DFT results

We ran r2SCAN+U on Br₆LiNaNp in P3̄1c and found that its net moment m per formula unit is 3.00 μB.
When CrO₃Ti in C2 is calculated with r2SCAN+U, the magnetic moment per formula unit is 0.00 μB.
When CoN₂Re₅ in Pmm2 is calculated with DFT-r2SCAN, the magnetic moment is 0.00 μB per formula unit.
When CaCu₃O₁₂Sn₄ in Im3̄ is calculated with DFT-PBEsol, the magnetic moment per formula unit is 2.99 μB.
When GeMgSi in Cmcm is calculated with DFT-r2SCAN, the total magnetic moment per formula unit is 0.00 μB.
When C₆K₂LaS₂ in P3̄m1 is calculated with DFT-r2SCAN, the magnetic moment per formula unit is 0.00 μB.
We ran PBE+U on Co₃K₂O₆Pd in C2/m (remark: another spin order may be lower) and found that its net moment m per formula unit is 3.0 μB.
When copper selenate (CuSeO₄) in Cmcm is calculated with DFT-PBEsol (remark: other calculations of this phase find no net moment), the net magnetic moment is 1.00 μB/formula unit.
We ran DFT-PBE on CaNi₂P₂ in I4/mmm and found that its net moment m per formula unit is 0.00 μB.
We ran DFT-HSE06 on FeNi₄Pt₄ in I4/mmm and found that its magnetic moment per formula unit is 8.7 μB.
When YSbO3 in R-3 is calculated with vdW-DF-cx, the total spin moment is 0.00 μB per formula unit.
We ran DFT-r2SCAN on KPd4Se2Cl4 in P-42m and found that its magnetic moment is 0.00 μB per formula unit.
We ran DFT-r2SCAN on HfMnS₆Sc₂ in R3 and found that its total spin moment is 0.00 μB per formula unit.
When Co₂Fe₂Mn₃ in Cm is calculated with EV93 (remark: another spin order may be lower), the total spin moment is 11.19 μB/formula unit.
When CdFeIrPb in P4mm is calculated with DFT-PBEsol (remark: another spin order may be lower), the magnetic moment is 2.57 μB per formula unit.
When YMn4Al8 in I4/mmm is calculated with DFT-r2SCAN, the total magnetic moment is 0.00 μB/formula unit.
We ran r2SCAN+U on IrMn₂O₆ in Pm and found that its total spin moment is 5.56 μB/formula unit.
When RbS₃Sb in P2₁ is calculated with r2SCAN+rVV10, the net moment per formula unit is 0.00 μB.
We ran r2SCAN+rVV10 on As₂Ba₂Mg₂S in R3̄m and found that its total magnetic moment per formula unit is 0.00 μB.
We ran r2SCAN+rVV10 on CsPd₂RbTe₄ in C222₁ and found that its total spin moment per formula unit is 0.00 μB.
We ran DFT-r2SCAN on beryllium oxide (BeO) in Pbam and found that its total spin moment is 0.00 μB per formula unit.
When LuPt in Fm-3m is calculated with DFT-r2SCAN, the net magnetic moment is 0.00 μB per formula unit.
When thiogallate-type cadmium thioaluminate is calculated with r2SCAN+rVV10, the net magnetic moment is 0.00 μB per formula unit.
When LiMg2SbP in Cmcm is calculated with DFT (LDA), the net moment m per formula unit is 0.00 μB.